W4B3 in #12
functional: Eliashberg theory (on r2SCAN's linear response, with PBEsol's spin-orbit correction)
γ (r2SCAN, with SOC correction if any): 13.48 mJ/(mol K²)
T_c (anisotropic Eliashberg, r2SCAN, any SOC correction included): 8.3 K
λ_ep: 0.82
isotropic Eliashberg T_c: 7.8 K
spread of the SC gap Δ(k) over the FS (r2SCAN, incl. any SOC correction): 42 %
λ_L (clean limit): 43 nm

Hf2Zr2O in #123
functional: Eliashberg theory (on r2SCAN's linear response, with PBEsol's spin-orbit correction)
γ (r2SCAN, with SOC correction if any): 11.05 mJ/(mol K²)
T_c (anisotropic Eliashberg, r2SCAN, any SOC correction included): 0.5 K
λ_ep: 0.42
isotropic Eliashberg T_c: 0.4 K
clean-limit London penetration depth (r2SCAN, with any spin-orbit correction): 52 nm
clean-limit coherence length (r2SCAN, with any SOC correction): 1153 nm

WRu3 in #187
functional: Eliashberg theory (on r2SCAN's linear response, with PBEsol's spin-orbit correction)
γ (r2SCAN, with SOC correction if any): 17.99 mJ/(mol K²)
T_c (anisotropic Eliashberg, r2SCAN, any SOC correction included): 8.6 K
λ_ep: 0.83
isotropic Eliashberg T_c: 8.4 K
spread of the SC gap Δ(k) over the FS (r2SCAN, incl. any SOC correction): 27 %
clean-limit London penetration depth (r2SCAN, with any spin-orbit correction): 39 nm

Sc4N3 in #166
functional: r2SCAN with the coupling to phonons
γ (r2SCAN, with SOC correction if any): 4.56 mJ/(mol K²)

Hf2Te in #194
functional: Eliashberg theory (on r2SCAN's linear response, with PBEsol's spin-orbit correction)
γ (r2SCAN, with SOC correction if any): 3.12 mJ/(mol K²)
T_c (anisotropic Eliashberg, r2SCAN, any SOC correction included): 0.0 K
r2SCAN electron-phonon coupling constant λ including any spin-orbit correction: 0.22
r2SCAN superconducting transition temperature from isotropic Eliashberg theory including any spin-orbit correction: 0.0 K
product λ⟨ω²⟩ of EPC constant and mean square phonon frequency: 32.4 meV²
ω_log (r2SCAN, with any SOC correction): 10.5 meV

Y4Se3S in I4/mmm, spin-orbit: if heavy
functional: r2SCAN with the coupling to phonons
γ (r2SCAN, with SOC correction if any): 18.58 mJ/(mol K²)

DyNiGa4 in #63
functional: r2SCAN with the coupling to phonons
γ (r2SCAN, with SOC correction if any): 6.20 mJ/(mol K²)

CaRu2SiC in #63
functional: r2SCAN with the coupling to phonons
γ (r2SCAN, with SOC correction if any): 14.39 mJ/(mol K²)